{"compound": "anti-PbO-type CoSe", "method": "r2SCAN+rVV10", "plasma frequency ωp [eV]": 2.17, "rms electron group velocity at EF [×10⁵ m/s]": 2.09, "interconnect figure of merit ρλ [×10⁻¹⁶ Ω m²]": 23.9, "minimum unscreened plasma frequency [eV]": 1.69, "ωp,max [eV]": 2.37, "figure of merit ρλ along the optimal transport axis [×10⁻¹⁶ Ω m²]": 20.1}
{"compound": "Y2Zn2Se", "space_group": "R-3m, no. 166", "method": "r2SCAN", "plasma frequency ωp [eV]": 3.98, "rms electron group velocity at EF [×10⁵ m/s]": 4.19, "interconnect figure of merit ρλ [×10⁻¹⁶ Ω m²]": 14.2, "minimum unscreened plasma frequency [eV]": 3.45, "ωp,max [eV]": 4.23, "figure of merit ρλ along the optimal transport axis [×10⁻¹⁶ Ω m²]": 13.0}
{"compound": "Sr4AgN", "space_group": "P2_1/c, no. 14", "method": "r2SCAN", "plasma frequency ωp [eV]": 1.94, "rms electron group velocity at EF [×10⁵ m/s]": 3.19, "interconnect figure of merit ρλ [×10⁻¹⁶ Ω m²]": 45.1, "minimum unscreened plasma frequency [eV]": 1.84, "ωp,max [eV]": 1.99, "figure of merit ρλ along the optimal transport axis [×10⁻¹⁶ Ω m²]": 43.2}
{"compound": "ZrAg5", "space_group": "C2/m, no. 12", "method": "r2SCAN", "plasma frequency ωp [eV]": 4.95, "rms electron group velocity at EF [×10⁵ m/s]": 6.02, "interconnect figure of merit ρλ [×10⁻¹⁶ Ω m²]": 13.0, "minimum unscreened plasma frequency [eV]": 3.89, "ωp,max [eV]": 6.23, "figure of merit ρλ along the optimal transport axis [×10⁻¹⁶ Ω m²]": 8.57}
{"compound": "Sr2RhCu3", "space_group": "Fmmm, no. 69", "method": "r2SCAN", "plasma frequency ωp [eV]": 3.82, "rms electron group velocity at EF [×10⁵ m/s]": 5.49, "interconnect figure of merit ρλ [×10⁻¹⁶ Ω m²]": 19.5, "minimum unscreened plasma frequency [eV]": 3.19, "ωp,max [eV]": 4.20, "figure of merit ρλ along the optimal transport axis [×10⁻¹⁶ Ω m²]": 15.4}
{"compound": "Nb2O3", "space_group": "C2/c, no. 15", "method": "r2SCAN", "plasma frequency ωp [eV]": 1.93, "rms electron group velocity at EF [×10⁵ m/s]": 2.68, "interconnect figure of merit ρλ [×10⁻¹⁶ Ω m²]": 37.2, "minimum unscreened plasma frequency [eV]": 1.33, "ωp,max [eV]": 2.70, "figure of merit ρλ along the optimal transport axis [×10⁻¹⁶ Ω m²]": 21.5}
{"compound": "Y8Ru3Pt2", "space_group": "Cmmm, no. 65", "method": "r2SCAN", "plasma frequency ωp [eV]": 2.85, "rms electron group velocity at EF [×10⁵ m/s]": 3.81, "interconnect figure of merit ρλ [×10⁻¹⁶ Ω m²]": 24.8, "minimum unscreened plasma frequency [eV]": 2.52, "ωp,max [eV]": 3.23, "figure of merit ρλ along the optimal transport axis [×10⁻¹⁶ Ω m²]": 21.1}
{"compound": "Ta4FePt", "space_group": "P4/mcc", "method": "r2SCAN", "plasma frequency ωp [eV]": 2.87, "rms electron group velocity at EF [×10⁵ m/s]": 2.51, "interconnect figure of merit ρλ [×10⁻¹⁶ Ω m²]": 16.5, "minimum unscreened plasma frequency [eV]": 2.67, "ωp,max [eV]": 3.24, "figure of merit ρλ along the optimal transport axis [×10⁻¹⁶ Ω m²]": 13.3}
{"compound": "YNiB4", "space_group": "I4/mmm, no. 139", "method": "r2SCAN", "plasma frequency ωp [eV]": 2.72, "rms electron group velocity at EF [×10⁵ m/s]": 3.17, "interconnect figure of merit ρλ [×10⁻¹⁶ Ω m²]": 23.1, "minimum unscreened plasma frequency [eV]": 2.69, "ωp,max [eV]": 2.78, "figure of merit ρλ along the optimal transport axis [×10⁻¹⁶ Ω m²]": 21.8}
{"compound": "Nb4ZnGeC2", "space_group": "P-6m2, no. 187", "method": "r2SCAN", "plasma frequency ωp [eV]": 2.79, "rms electron group velocity at EF [×10⁵ m/s]": 3.00, "interconnect figure of merit ρλ [×10⁻¹⁶ Ω m²]": 21.6, "minimum unscreened plasma frequency [eV]": 2.30, "ωp,max [eV]": 3.01, "figure of merit ρλ along the optimal transport axis [×10⁻¹⁶ Ω m²]": 19.6}
{"compound": "Ni4PtIn", "space_group": "F-43m, no. 216", "method": "r2SCAN", "plasma frequency ωp [eV]": 4.75, "rms electron group velocity at EF [×10⁵ m/s]": 3.74, "interconnect figure of merit ρλ [×10⁻¹⁶ Ω m²]": 9.09, "spin polarisation of the current [%]": 19}
{"compound": "Mg2Ti4CN", "space_group": "P-3m1, no. 164", "method": "r2SCAN", "plasma frequency ωp [eV]": 3.40, "rms electron group velocity at EF [×10⁵ m/s]": 3.37, "interconnect figure of merit ρλ [×10⁻¹⁶ Ω m²]": 15.3, "minimum unscreened plasma frequency [eV]": 2.05, "ωp,max [eV]": 3.90, "figure of merit ρλ along the optimal transport axis [×10⁻¹⁶ Ω m²]": 11.6}
{"compound": "YZn2Sn2", "space_group": "Cmcm, no. 63", "method": "r2SCAN", "plasma frequency ωp [eV]": 4.77, "rms electron group velocity at EF [×10⁵ m/s]": 8.55, "interconnect figure of merit ρλ [×10⁻¹⁶ Ω m²]": 19.9, "minimum unscreened plasma frequency [eV]": 3.20, "ωp,max [eV]": 5.52, "figure of merit ρλ along the optimal transport axis [×10⁻¹⁶ Ω m²]": 14.9}
{"compound": "BaCuMnTe3", "space_group": "Cmcm", "method": "r2SCAN+rVV10", "plasma frequency ωp [eV]": 1.93, "rms electron group velocity at EF [×10⁵ m/s]": 2.88, "interconnect figure of merit ρλ [×10⁻¹⁶ Ω m²]": 40.0, "minimum unscreened plasma frequency [eV]": 1.64, "ωp,max [eV]": 2.08, "figure of merit ρλ along the optimal transport axis [×10⁻¹⁶ Ω m²]": 34.6}
{"compound": "MnZn13", "space_group": "C2/m, no. 12", "method": "r2SCAN", "plasma frequency ωp [eV]": 5.23, "rms electron group velocity at EF [×10⁵ m/s]": 8.18, "interconnect figure of merit ρλ [×10⁻¹⁶ Ω m²]": 15.6, "minimum unscreened plasma frequency [eV]": 4.36, "ωp,max [eV]": 6.43, "figure of merit ρλ along the optimal transport axis [×10⁻¹⁶ Ω m²]": 10.7}
{"compound": "SrNi4C2", "space_group": "Cmmm, no. 65", "method": "r2SCAN", "plasma frequency ωp [eV]": 3.30, "rms electron group velocity at EF [×10⁵ m/s]": 3.93, "interconnect figure of merit ρλ [×10⁻¹⁶ Ω m²]": 18.6, "minimum unscreened plasma frequency [eV]": 2.22, "ωp,max [eV]": 4.16, "figure of merit ρλ along the optimal transport axis [×10⁻¹⁶ Ω m²]": 11.8}
{"compound": "LaYRh2Ge4", "space_group": "Immm, no. 71", "method": "r2SCAN", "plasma frequency ωp [eV]": 2.95, "rms electron group velocity at EF [×10⁵ m/s]": 4.58, "interconnect figure of merit ρλ [×10⁻¹⁶ Ω m²]": 28.0, "minimum unscreened plasma frequency [eV]": 1.62, "ωp,max [eV]": 4.55, "figure of merit ρλ along the optimal transport axis [×10⁻¹⁶ Ω m²]": 12.6}
{"compound": "CaLaY2S4", "space_group": "P2/m", "method": "r2SCAN", "plasma frequency ωp [eV]": 4.55, "rms electron group velocity at EF [×10⁵ m/s]": 6.80, "interconnect figure of merit ρλ [×10⁻¹⁶ Ω m²]": 17.0, "minimum unscreened plasma frequency [eV]": 4.36, "ωp,max [eV]": 4.86, "figure of merit ρλ along the optimal transport axis [×10⁻¹⁶ Ω m²]": 15.4}
{"compound": "La4Bi3Se", "space_group": "P2/c, no. 13", "method": "r2SCAN+rVV10", "plasma frequency ωp [eV]": 2.93, "rms electron group velocity at EF [×10⁵ m/s]": 6.02, "interconnect figure of merit ρλ [×10⁻¹⁶ Ω m²]": 35.2, "minimum unscreened plasma frequency [eV]": 2.86, "ωp,max [eV]": 3.03, "figure of merit ρλ along the optimal transport axis [×10⁻¹⁶ Ω m²]": 32.3}
{"compound": "Nb3V2B6", "space_group": "Cmmm", "method": "r2SCAN", "plasma frequency ωp [eV]": 4.51, "rms electron group velocity at EF [×10⁵ m/s]": 5.02, "interconnect figure of merit ρλ [×10⁻¹⁶ Ω m²]": 12.7, "minimum unscreened plasma frequency [eV]": 4.11, "ωp,max [eV]": 4.82, "figure of merit ρλ along the optimal transport axis [×10⁻¹⁶ Ω m²]": 11.6}
{"compound": "SrAg3S3", "space_group": "R-3", "method": "r2SCAN", "plasma frequency ωp [eV]": 2.04, "rms electron group velocity at EF [×10⁵ m/s]": 2.24, "interconnect figure of merit ρλ [×10⁻¹⁶ Ω m²]": 28.8, "minimum unscreened plasma frequency [eV]": 1.30, "ωp,max [eV]": 2.32, "figure of merit ρλ along the optimal transport axis [×10⁻¹⁶ Ω m²]": 22.5}
{"compound": "Ba2NiRh3Sn4", "space_group": "P-4m2, no. 115", "method": "r2SCAN", "plasma frequency ωp [eV]": 3.81, "rms electron group velocity at EF [×10⁵ m/s]": 4.17, "interconnect figure of merit ρλ [×10⁻¹⁶ Ω m²]": 15.0, "minimum unscreened plasma frequency [eV]": 1.95, "ωp,max [eV]": 4.46, "figure of merit ρλ along the optimal transport axis [×10⁻¹⁶ Ω m²]": 10.9}
{"compound": "Ba4RhAuZn2", "space_group": "P-6m2, no. 187", "method": "r2SCAN+rVV10", "plasma frequency ωp [eV]": 2.07, "rms electron group velocity at EF [×10⁵ m/s]": 3.51, "interconnect figure of merit ρλ [×10⁻¹⁶ Ω m²]": 45.0, "minimum unscreened plasma frequency [eV]": 2.06, "ωp,max [eV]": 2.08, "figure of merit ρλ along the optimal transport axis [×10⁻¹⁶ Ω m²]": 44.8}
{"compound": "CrCo5", "space_group": "C2/m", "method": "r2SCAN", "plasma frequency ωp [eV]": 4.89, "rms electron group velocity at EF [×10⁵ m/s]": 3.23, "interconnect figure of merit ρλ [×10⁻¹⁶ Ω m²]": 7.65, "minimum unscreened plasma frequency [eV]": 4.32, "ωp,max [eV]": 5.22, "figure of merit ρλ along the optimal transport axis [×10⁻¹⁶ Ω m²]": 6.58}